First-principles data

Crystal  Space group  Case  Functional  Remark  Result
Ca2Au2Hg3  Cmmm  -  r2SCAN meta-GGA  -  closest Au–Au contact distance 2.77 angstrom; shortest Au–Hg bond length 2.84 angstrom; closest Hg–Hg contact distance 2.93 angstrom; shortest Ca–Au bond length 3.05 angstrom
wurtzite CdSe  P63mc  positive charge carriers (holes)  r²SCAN + SOC  The undoped crystal's own electrons and holes change the coefficient by 10 μV/K or more up to 10¹⁸ per cm³ at 900 K, and the second set's often at heavier doping and lower temperature too. Those values hang on the gap, and on giving electrons and holes the same relaxation time. r2SCAN usually makes a gap too narrow. HSE06 gives these bands a gap of 1.45 eV  thermopower at 600 K for a doping level of 1e+18 cm⁻³ 612 uV/K; thermopower at 600 K for a doping level of 1e+19 cm⁻³ 415 uV/K; thermopower at 600 K for a doping level of 1e+20 cm⁻³ 225 uV/K; thermopower at 600 K for a doping level of 1e+21 cm⁻³ 90 uV/K
cubic O3Y2  Ia-3  Y monovacancy neighboring a substitutional Hf impurity at the Y site  PBE0  the host may rearrange around Hf_Y–v_Y(+1)  Eb for (Hf_{Y}-V_{Y})⁺ from Hf_{Y}⁺ + V_{Y}⁰ (energy cost of separating the pair) 0.34 eV
B2CoMo2  Immm  -  r2SCAN meta-GGA  metallic, and in good metals electrons carry most of the heat  electronic contribution to the thermal conductivity at 300 K (Wiedemann–Franz law) 36 W/m·K; Pugh's ductility index (B/G) 1.55; longitudinal sound velocity 8.25 km s⁻¹; transverse sound velocity 4.86 km s⁻¹; average sound velocity 5.39 km s⁻¹; Debye temperature 741 K; minimum phonon thermal conductivity 2.1 W/m·K